First-principles data

## MgZr3Mn2 [P4/mmm]
r2SCAN results
second-order elastic constant C11: 141 GPa
second-order elastic constant C12: 24.5 GPa
second-order elastic constant C13: 55.1 GPa
second-order elastic constant C33: 111 GPa
second-order elastic constant C44: 60.5 GPa
second-order elastic constant C66: 23.9 GPa

## ZnGaON [Pmc2_1]
r2SCAN results
second-order elastic constant C11: 267 GPa
second-order elastic constant C12: 127 GPa
second-order elastic constant C13: 100 GPa
second-order elastic constant C22: 254 GPa
second-order elastic constant C23: 89.5 GPa
second-order elastic constant C33: 290 GPa

## W3Mo [Cm]
r2SCAN results
second-order elastic constant C11: 507 GPa
second-order elastic constant C12: 227 GPa
second-order elastic constant C13: 190 GPa
second-order elastic constant C22: 510 GPa
second-order elastic constant C23: 192 GPa
second-order elastic constant C33: 545 GPa

## TaNbSi [Fmmm]
r2SCAN results
second-order elastic constant C44: 91.5 GPa
second-order elastic constant C55: 140 GPa
second-order elastic constant C66: 137 GPa

## C13H14O3 [P-1]
r2SCAN+rVV10 results
second-order elastic constant C45: -0.9 GPa
second-order elastic constant C46: -0.6 GPa
second-order elastic constant C56: -1.5 GPa

## SbAs3Te6 [P2_1/m]
r2SCAN+rVV10 results
second-order elastic constant C11: 38.0 GPa
second-order elastic constant C12: 18.6 GPa
second-order elastic constant C13: 20.5 GPa
second-order elastic constant C22: 75.4 GPa
second-order elastic constant C23: 12.5 GPa
second-order elastic constant C33: 25.8 GPa

## Ca2Ru2O7 [Ima2]
r2SCAN and HSE06 results
second-order elastic constant C11: 259 GPa
second-order elastic constant C12: 104 GPa
second-order elastic constant C13: 120 GPa
second-order elastic constant C22: 229 GPa
second-order elastic constant C23: 86.9 GPa
second-order elastic constant C33: 336 GPa

## YbCN3H3 [P63/m]
r2SCAN results
second-order elastic constant C11: 95.1 GPa
second-order elastic constant C12: 16.2 GPa
second-order elastic constant C13: 16.9 GPa
second-order elastic constant C33: 78.8 GPa
second-order elastic constant C44: 11.7 GPa

## Pt4Cu3Ga2 [C2/m]
r2SCAN results
second-order elastic constant C46: -18.5 GPa

## Ni3Ir [Pnma]
r2SCAN results
second-order elastic constant C11: 431 GPa
second-order elastic constant C12: 146 GPa
second-order elastic constant C13: 175 GPa
second-order elastic constant C22: 442 GPa
second-order elastic constant C23: 131 GPa
second-order elastic constant C33: 423 GPa

## Ba2Ce(CO3)3F [P21/m]
r2SCAN+U results
second-order elastic constant C11: 139 GPa
second-order elastic constant C12: 36.0 GPa
second-order elastic constant C13: 48.2 GPa
second-order elastic constant C22: 145 GPa
second-order elastic constant C23: 51.9 GPa
second-order elastic constant C33: 98.8 GPa

## ordered SnTe0.5Se0.5 [R-3m]
r2SCAN+rVV10 results
second-order elastic constant C11: 91.6 GPa
second-order elastic constant C12: 23.5 GPa
second-order elastic constant C13: 37.8 GPa
second-order elastic constant C33: 74.0 GPa
second-order elastic constant C44: 50.5 GPa
second-order elastic constant C14: 21.9 GPa

## Fe8Pt [I4/mmm]
r2SCAN results
second-order elastic constant C11: 248 GPa
second-order elastic constant C12: 158 GPa
second-order elastic constant C13: 170 GPa
second-order elastic constant C33: 230 GPa
second-order elastic constant C44: 109 GPa
second-order elastic constant C66: 115 GPa

## Mn3Cr2V(PO4)6 [P1]
r2SCAN+U results
second-order elastic constant C45: -3.3 GPa
second-order elastic constant C46: 5.5 GPa
second-order elastic constant C56: 4.5 GPa

## Hf6RuBi2 [P-62m]
r2SCAN results
second-order elastic constant C11: 192 GPa
second-order elastic constant C12: 107 GPa
second-order elastic constant C13: 81.5 GPa
second-order elastic constant C33: 184 GPa
second-order elastic constant C44: 78.2 GPa

## Ru2Ga3 [I4/mmm]
r2SCAN results
second-order elastic constant C11: 318 GPa
second-order elastic constant C12: 139 GPa
second-order elastic constant C13: 130 GPa
second-order elastic constant C33: 295 GPa
second-order elastic constant C44: 64.6 GPa
second-order elastic constant C66: 70.2 GPa

## NiPd3Ge4 [Pm]
r2SCAN results
second-order elastic constant C46: -5.3 GPa

## Y2AgGa8 [P4/mmm]
r2SCAN results
second-order elastic constant C11: 127 GPa
second-order elastic constant C12: 31.0 GPa
second-order elastic constant C13: 56.0 GPa
second-order elastic constant C33: 119 GPa
second-order elastic constant C44: 33.1 GPa
second-order elastic constant C66: 27.4 GPa

## HfVS4 [C2/m]
r2SCAN+rVV10 results
second-order elastic constant C44: 42.7 GPa
second-order elastic constant C55: 31.2 GPa
second-order elastic constant C66: 16.3 GPa
second-order elastic constant C15: -10.4 GPa
second-order elastic constant C25: -6.4 GPa
second-order elastic constant C35: -34.0 GPa

## C8H24FeGe4N2S10 [I-4]
r2SCAN+rVV10 results
second-order elastic constant C11: 31.9 GPa
second-order elastic constant C12: 8.9 GPa
second-order elastic constant C13: 15.7 GPa
second-order elastic constant C33: 26.9 GPa
second-order elastic constant C44: 13.0 GPa
second-order elastic constant C66: 8.7 GPa

## CaNi6Zn6 [Immm]
r2SCAN results
second-order elastic constant C44: 37.9 GPa
second-order elastic constant C55: 52.1 GPa
second-order elastic constant C66: 43.9 GPa

## V2RhPt3 [Pmm2]
r2SCAN results
second-order elastic constant C44: 161 GPa
second-order elastic constant C55: 68.3 GPa
second-order elastic constant C66: 155 GPa

## BaZnGaF7 [P21/c]
r2SCAN results
second-order elastic constant C46: 9.6 GPa

## ZnS [P3m1]
r2SCAN results
second-order elastic constant C11: 130 GPa
second-order elastic constant C12: 59.2 GPa
second-order elastic constant C13: 45.1 GPa
second-order elastic constant C33: 147 GPa
second-order elastic constant C44: 30.6 GPa
second-order elastic constant C14: -4.4 GPa

## TiCu2P [I4_1/amd]
r2SCAN results
second-order elastic constant C11: 247 GPa
second-order elastic constant C12: 144 GPa
second-order elastic constant C13: 115 GPa
second-order elastic constant C33: 265 GPa
second-order elastic constant C44: 67.4 GPa
second-order elastic constant C66: 129 GPa

## BaFe2Nb4O14 [P-1]
r2SCAN+U results
second-order elastic constant C45: -0.1 GPa
second-order elastic constant C46: -1.1 GPa
second-order elastic constant C56: 6.5 GPa

## Pd2As2O7 [C2/c]
r2SCAN results
second-order elastic constant C46: 15.2 GPa

## Y2CuAl3 [Cm]
r2SCAN results
second-order elastic constant C11: 153 GPa
second-order elastic constant C12: 45.3 GPa
second-order elastic constant C13: 34.6 GPa
second-order elastic constant C22: 158 GPa
second-order elastic constant C23: 55.5 GPa
second-order elastic constant C33: 154 GPa

## Co5CrO12 [P-1]
r2SCAN+U+rVV10 results
second-order elastic constant C44: 12.5 GPa
second-order elastic constant C55: 11.4 GPa
second-order elastic constant C66: 110 GPa
second-order elastic constant C14: -0.9 GPa
second-order elastic constant C15: -5.4 GPa
second-order elastic constant C16: -15.8 GPa

## BaNi2P3 [Cmcm]
r2SCAN results
second-order elastic constant C11: 173 GPa
second-order elastic constant C12: 31.6 GPa
second-order elastic constant C13: 50.4 GPa
second-order elastic constant C22: 61.1 GPa
second-order elastic constant C23: 44.4 GPa
second-order elastic constant C33: 112 GPa

## Y6AuTe2 [Pnma]
r2SCAN+rVV10 results
second-order elastic constant C44: 39.8 GPa
second-order elastic constant C66: 46.0 GPa

## Cs2PuO2Cl4 [C2/m]
r2SCAN+rVV10 results
second-order elastic constant C44: 5.5 GPa
second-order elastic constant C55: 8.2 GPa
second-order elastic constant C66: 9.6 GPa
second-order elastic constant C15: -3.4 GPa
second-order elastic constant C25: -3.4 GPa
second-order elastic constant C35: -1.7 GPa